Computed values

In3Te [#194] was studied in r2SCAN+rVV10, where its C_abs/V of a small sphere in water (400–700 nm) equals 9.6 μm²/μm³ and its C_abs/V of a small sphere in water (700–1350 nm) equals 3.5 μm²/μm³. Y6O8(O2) [C2/m] was studied in r2SCAN, where its E_form equals -3.6 eV per atom. MnAu4CuGa2 [#123] was studied in PET-OMat-S (machine-learned potential) (remark: not the ground state), where its atomic volume equals 16 Å3/atom. LiHAt [#12] was studied in r2SCAN+rVV10, where its E_form equals -0.7 eV per atom.